| compound | symmetry | case | functional | chemical isomer shift of tin relative to SnO2 or CaSnO3 [mm/s] | QS(Sn) [mm/s] | electric field gradient Vzz at Sn [×10²¹ V/m²] | asymmetry parameter of the electric field gradient at Sn |
|---|---|---|---|---|---|---|---|
| monoclinic Pd6AuSn2 | C2/m | 119Sn Mössbauer spectrum | r2SCAN | 1.53 | -0.04 | 0.53 | 0.35 |